Calculated properties

Q: What does r2SCAN give for tetragonal Pd₈In in I4/mmm?
A: The energy above hull is 0.0 meV/atom, the cohesive energy is 4.14 eV/atom, the states at Fermi level is 1.20 per eV per atom, the unenhanced Sommerfeld coefficient is 25.38 mJ/(mol K²) and the density is 11.61 g/cm³.

Task: estimate the r2SCAN result for pure PtAl₂.
Answer: volume change on forming from the elements 9.19 %, heat of formation -279.57 kJ/mol, energy above competing phases -8.58 kJ/mol, Young's modulus 120.400 GPa, bulk modulus 141.8 GPa and shear modulus 44.3 GPa

Task: estimate the r2SCAN result for orthorhombic Ag₃Zn₂Ga in Cmcm.
Answer: energy above hull 94 meV/atom, cohesive energy 2.34 eV/atom, states at Fermi level 0.25 per eV per atom, unenhanced Sommerfeld coefficient 3.54 mJ/(mol K²) and density 8.83 g/cm³

Task: estimate the r2SCAN result for rhombohedral Mg₄Rh₂Ag in R-3m.
Answer: energy above hull 86 meV/atom, cohesive energy 3.26 eV/atom, states at Fermi level 0.33 per eV per atom, unenhanced Sommerfeld coefficient 5.46 mJ/(mol K²) and density 5.60 g/cm³

Q: What does r2SCAN give for tetragonal ZrAu in P4/nmm?
A: The lowest optical phonon at the zone centre (negative if imaginary) is 88.22 cm⁻¹, the mean linear thermal expansion coefficient at 300 K is 9.546 10⁻⁶/K, the mean Grüneisen parameter at 300 K is 1.931, the heat capacity at constant pressure at 300 K is 49.62 J/(mol K) and the entropy at 298.15 K is 80.26 J/(mol K).

Q: What does r²SCAN, harmonic give for CaNi6Si4 in P-6m2 (element: Ni)?
A: The ratio of the lowest phonon gap's upper edge to its lower (1 if there is no gap) by r2SCAN is 1.04, the zero-point energy by r2SCAN is 45.6 meV per atom, the vibrational entropy at 298 K by r2SCAN is 267 J/(mol K), the mean frequency of Ni's vibrations by r2SCAN is 198 cm⁻¹, the mean force constant of Ni by r2SCAN is 152 N/m and the root-mean-square displacement of Ni along one axis at 0 K by r2SCAN is 0.0405 Å.

Task: estimate the r²SCAN+rVV10 result for ZrVSe4 in C2/m.
Answer: energy above hull 78 meV/atom, cohesive energy 4.77 eV/atom, states at Fermi level 0.26 per eV per atom, unenhanced Sommerfeld coefficient 3.72 mJ/(mol K²) and density 5.49 g/cm³

Task: estimate the r2SCAN result for monoclinic Pd₅Ag₆ in C2/m.
Answer: energy above hull 81 meV/atom, cohesive energy 3.42 eV/atom, states at Fermi level 0.35 per eV per atom, unenhanced Sommerfeld coefficient 9.0 mJ/(mol K²) and density 10.65 g/cm³

Q: What does r2SCAN give for monoclinic GdBi₄O₈ in Cm?
A: The energy above hull is 111 meV/atom, the cohesive energy is 4.38 eV/atom, the states at Fermi level is 0.05 per eV per atom, the unenhanced Sommerfeld coefficient is 1.6 mJ/(mol K²), the density is 8.75 g/cm³ and the formation energy with spin-orbit coupling is -1.480 eV/atom.

Task: estimate the r²SCAN+rVV10, harmonic, at constant volume result for orthorhombic Cd₂ZnTe₂Se in Cmc2₁.
Answer: harmonic heat capacity at 298 K by r2SCAN 144.6 J/(mol K)

Q: What does r2SCAN give for BaCdO2 in Pnma?
A: The isochoric heat capacity (50 K) is 26.0 J/(mol K), the isochoric heat capacity (100 K) is 53.6 J/(mol K), the isochoric heat capacity (200 K) is 80.4 J/(mol K), the isochoric heat capacity (298 K) is 89.6 J/(mol K), the isochoric heat capacity (600 K) is 97.2 J/(mol K) and the isochoric heat capacity (1000 K) is 98.8 J/(mol K).

Task: estimate the PBEsol+DMFT result for CaNiN in P4/mmm (+1.6% uniaxial strain along [001], other dimensions held).
Answer: electronic heat capacity coefficient γ 6.081 mJ/(mol K²)